compound, theory, remark, result
Al0.625Ga0.375N/Al0.75Ga0.25N on AlN(0001), HSE06 + spin-orbit coupling, this method failed a lab check: barrier for holes, valence band step from the second layer to the first layer 0.153 eV
β-Al0.25In0.25Ga1.5O3/β-Ga2O3 on β-Al0.25Ga1.75O3(001), a dielectric-dependent hybrid + spin-orbit coupling, this method failed a lab check: barrier for holes, valence band step from the second layer to the first layer 0.008 eV
β-AlGaO3/β-Al1.5Ga0.5O3 on β-AlGaO3(001), a dielectric-dependent hybrid + spin-orbit coupling, this method failed a lab check: barrier for holes, valence band step from the second layer to the first layer 0.181 eV
MgSe/In0.625Al0.375As on InP(110), HSE06 + spin-orbit coupling, -, valence band step from the second layer to the first layer -1.802 eV; computed band gap E_g of the first layer 3.533 eV; computed band gap E_g of the second layer 1.162 eV
"LaAl₀.₅Sc₀.₅O₃/KNbO₃ heterojunction, pseudomorphic on La₀.₅Bi₀.₅Al₀.₅Sc₀.₅O₃(001)", a dielectric-dependent hybrid + spin-orbit coupling, -, valence band step from the second layer to the first layer -0.0578 eV; computed band gap E_g of the first layer 6.43 eV; computed band gap E_g of the second layer 2.97 eV